First-principles data

Q: What does DD-r2SCANH give for InGaY2N4 (R3m) (+1.2% [11-20] uniaxial strain)?
A: The calculated smallest direct gap is 1.902 eV.